First-principles data

| crystal | symmetry | method | remark | total spin moment per formula unit [μB] |
|---|---|---|---|---|
| BaMnSO | #11 | AK13 | - | 0.00 |
| MnO | #131 | PBE+U | not the ground state | 4.18 |
| Fe₆Ni₃SiGe₂ | #44 | MS1 | another spin order may be lower | 15.76 |
| chernovite (YAsO₄) | - | r²SCAN+rVV10 | - | 0.00 |
| WPt₂ | #71 | r²SCAN | - | 0.00 |
| CaFe₂O₄ | #166 | r²SCAN | - | 0.00 |
| ZrOSe | #129 | r²SCAN+rVV10 | - | 0.00 |
| Hg₃ZnTe₄ | #121 | r²SCAN+rVV10 | - | 0.00 |
| Ar₂KRuF₆ | #225 | r²SCAN | - | 0.00 |
| Sr₄Ge₄SeS₇ | #4 | r²SCAN+rVV10 | - | 0.00 |
| TcO(SO4) | Pna21 | r²SCAN | - | 0.00 |
| Ba₂Hg₂O₃I₂ | #2 | LDA | - | 0.00 |
| LaRe4Si2 | Cmmm | r²SCAN | - | 0.00 |
| BaCoInO₄ | #2 | r²SCAN+U | - | 0.00 |
| La₃As₂Se | #71 | GGA-PBEsol | - | 0.00 |
| MoKrI₃ | #51 | r²SCAN+rVV10 | - | 0.00 |